First-principles data

* CrV(PO4)2 (P1): r2SCAN+U single-crystal elastic constant C11 254 GPa, single-crystal elastic constant C12 111 GPa, single-crystal elastic constant C13 110 GPa, single-crystal elastic constant C22 249 GPa, single-crystal elastic constant C23 134 GPa, single-crystal elastic constant C33 259 GPa
* Zn2Fe3VO8 (C2/m): r2SCAN+U single-crystal elastic constant C46 16.1 GPa
* erbium copper tungsten oxide (ErCuW₂O₈) (P-1): r²SCAN single-crystal elastic constant C44 58.3 GPa, single-crystal elastic constant C55 62.0 GPa, single-crystal elastic constant C66 63.9 GPa, single-crystal elastic constant C14 11.9 GPa, single-crystal elastic constant C15 20.0 GPa, single-crystal elastic constant C16 -11.7 GPa
* Mo-Rh-Pt compound MoRh₂Pt₂ (C2/m): r²SCAN single-crystal elastic constant C46 1.8 GPa
* InLa₂O₇Sb (Imma): r²SCAN single-crystal elastic constant C11 261 GPa, single-crystal elastic constant C12 106 GPa, single-crystal elastic constant C13 112 GPa, single-crystal elastic constant C22 286 GPa, single-crystal elastic constant C23 120 GPa, single-crystal elastic constant C33 255 GPa
* YRhPdSi2 (I-4m2): r²SCAN single-crystal elastic constant C11 221 GPa, single-crystal elastic constant C12 85.0 GPa, single-crystal elastic constant C13 127 GPa, single-crystal elastic constant C33 253 GPa, single-crystal elastic constant C44 84.9 GPa, single-crystal elastic constant C66 65.9 GPa
* NiSSe₂Y₄ (P2/m): r²SCAN single-crystal elastic constant C44 55.4 GPa, single-crystal elastic constant C55 45.1 GPa, single-crystal elastic constant C66 41.6 GPa, single-crystal elastic constant C15 -9.9 GPa, single-crystal elastic constant C25 15.7 GPa, single-crystal elastic constant C35 -2.4 GPa
* chromium iron arsenide (CrFe₃As₄) (Pm): r²SCAN single-crystal elastic constant C46 3.2 GPa
* HfTi5C6 (C2/m): r²SCAN single-crystal elastic constant C11 506 GPa, single-crystal elastic constant C12 131 GPa, single-crystal elastic constant C13 133 GPa, single-crystal elastic constant C22 506 GPa, single-crystal elastic constant C23 134 GPa, single-crystal elastic constant C33 505 GPa
* Bi₂La₆Se₃Te (C2/m): r2SCAN+rVV10 single-crystal elastic constant C46 -11.4 GPa
* tantalum selenide (TaSe₃) (P2₁/m): r2SCAN+rVV10 single-crystal elastic constant C46 13.6 GPa
* LiOH·H2O (C2/m): r2SCAN+rVV10 single-crystal elastic constant C46 6.0 GPa
* Ba2W3O10 (C2/m): r2SCAN+U single-crystal elastic constant C11 256 GPa, single-crystal elastic constant C12 108 GPa, single-crystal elastic constant C13 60.9 GPa, single-crystal elastic constant C22 180 GPa, single-crystal elastic constant C23 91.4 GPa, single-crystal elastic constant C33 178 GPa
* lanthanum chromium tin sulfide (La₆CrSn₂S₁₄) (P1): r²SCAN single-crystal elastic constant C45 1.3 GPa, single-crystal elastic constant C46 2.9 GPa, single-crystal elastic constant C56 0.0 GPa
* Pt6AuZn5 (Immm): r²SCAN single-crystal elastic constant C44 77.1 GPa, single-crystal elastic constant C55 94.4 GPa, single-crystal elastic constant C66 80.8 GPa
* CuGeNi₂O₆ (R3): r2SCAN+U single-crystal elastic constant C11 338 GPa, single-crystal elastic constant C12 164 GPa, single-crystal elastic constant C13 141 GPa, single-crystal elastic constant C33 314 GPa, single-crystal elastic constant C44 76.4 GPa, single-crystal elastic constant C14 2.1 GPa
* NdCoGe2 (Cmcm): r²SCAN single-crystal elastic constant C44 63.8 GPa, single-crystal elastic constant C55 48.6 GPa, single-crystal elastic constant C66 57.9 GPa
* Ba-Pt-Zn compound Ba₃Pt₂Zn₄ (C2/m): r²SCAN single-crystal elastic constant C11 53.3 GPa, single-crystal elastic constant C12 38.2 GPa, single-crystal elastic constant C13 30.7 GPa, single-crystal elastic constant C22 67.2 GPa, single-crystal elastic constant C23 36.2 GPa, single-crystal elastic constant C33 55.1 GPa
* ZrTiIr (Imma): r²SCAN single-crystal elastic constant C44 81.9 GPa, single-crystal elastic constant C55 89.9 GPa, single-crystal elastic constant C66 77.5 GPa
* Ba-Ni-Ir-Ga compound Ba₂NiIrGa₆ (R-3m): r²SCAN single-crystal elastic constant C11 130 GPa, single-crystal elastic constant C12 57.5 GPa, single-crystal elastic constant C13 52.4 GPa, single-crystal elastic constant C33 119 GPa, single-crystal elastic constant C44 51.5 GPa, single-crystal elastic constant C14 -21.9 GPa
* C₉H₂₅NOPbSi₂ (P-1): r2SCAN+rVV10 single-crystal elastic constant C11 13.1 GPa, single-crystal elastic constant C12 4.5 GPa, single-crystal elastic constant C13 5.7 GPa, single-crystal elastic constant C22 14.4 GPa, single-crystal elastic constant C23 6.8 GPa, single-crystal elastic constant C33 17.8 GPa
* Sr₂P₄O₁₂·6H₂O (P-1): r²SCAN single-crystal elastic constant C45 1.3 GPa, single-crystal elastic constant C46 2.1 GPa, single-crystal elastic constant C56 -3.0 GPa
* MgTa2S4 (Imm2): r²SCAN single-crystal elastic constant C44 15.6 GPa, single-crystal elastic constant C55 79.7 GPa, single-crystal elastic constant C66 1.1 GPa
* CuMoC2O4NH5 (P-1): r²SCAN single-crystal elastic constant C24 -8.4 GPa, single-crystal elastic constant C25 -4.2 GPa, single-crystal elastic constant C26 -20.5 GPa, single-crystal elastic constant C34 -8.1 GPa, single-crystal elastic constant C35 -10.2 GPa, single-crystal elastic constant C36 -7.8 GPa
* cobalt tantalum oxide (CoTaO₄) (P2/c): r2SCAN+U single-crystal elastic constant C44 105 GPa, single-crystal elastic constant C55 126 GPa, single-crystal elastic constant C66 112 GPa, single-crystal elastic constant C15 -17.2 GPa, single-crystal elastic constant C25 -42.0 GPa, single-crystal elastic constant C35 -57.4 GPa
* VNiIr (Cm): r²SCAN single-crystal elastic constant C44 178 GPa, single-crystal elastic constant C55 105 GPa, single-crystal elastic constant C66 146 GPa, single-crystal elastic constant C15 33.4 GPa, single-crystal elastic constant C25 -1.0 GPa, single-crystal elastic constant C35 -31.9 GPa
* Ni3RhSi4 (Pm): r²SCAN single-crystal elastic constant C11 315 GPa, single-crystal elastic constant C12 180 GPa, single-crystal elastic constant C13 107 GPa, single-crystal elastic constant C22 208 GPa, single-crystal elastic constant C23 159 GPa, single-crystal elastic constant C33 292 GPa
* La-Pt-Ag compound La₂PtAg (P2₁/m): r²SCAN single-crystal elastic constant C44 16.5 GPa, single-crystal elastic constant C55 11.2 GPa, single-crystal elastic constant C66 22.5 GPa, single-crystal elastic constant C15 4.1 GPa, single-crystal elastic constant C25 6.0 GPa, single-crystal elastic constant C35 -3.1 GPa
* lithium niobium oxide (LiNbO₃) (C2/m): r²SCAN (remark: elastically unstable) single-crystal elastic constant C11 199 GPa, single-crystal elastic constant C12 80.0 GPa, single-crystal elastic constant C13 -7.5 GPa, single-crystal elastic constant C22 211 GPa, single-crystal elastic constant C23 0.9 GPa, single-crystal elastic constant C33 98.9 GPa
* Ag-Zn-Ga compound AgZnGa₂ (C2/c): r²SCAN single-crystal elastic constant C46 14.0 GPa
* orthorhombic PSi: r2SCAN+rVV10 and r2SCAN single-crystal elastic constant C11 171 GPa, single-crystal elastic constant C12 24.6 GPa, single-crystal elastic constant C13 9.7 GPa, single-crystal elastic constant C22 130 GPa, single-crystal elastic constant C23 15.0 GPa, single-crystal elastic constant C33 26.0 GPa
* RuRh5Pd2 (I4/mmm): r²SCAN single-crystal elastic constant C11 397 GPa, single-crystal elastic constant C12 196 GPa, single-crystal elastic constant C13 186 GPa, single-crystal elastic constant C33 371 GPa, single-crystal elastic constant C44 145 GPa, single-crystal elastic constant C66 178 GPa